Computed values

## sodium copper phosphide Na₂CuP in Cmcm
r2SCAN meta-GGA results
heat capacity at constant volume (50 K): 28.0 J/(mol K)
heat capacity at constant volume (100 K): 62.4 J/(mol K)
heat capacity at constant volume (200 K): 86.4 J/(mol K)
heat capacity at constant volume (298 K): 93.2 J/(mol K)
heat capacity at constant volume (600 K): 98.0 J/(mol K)
heat capacity at constant volume (1000 K): 99.2 J/(mol K)